DFT results

Formula	Space group	Theory	Unit cell volume (6 atoms) [Å³]
iron oxychloride (FeOCl)	Pmmn	rVV10	97.32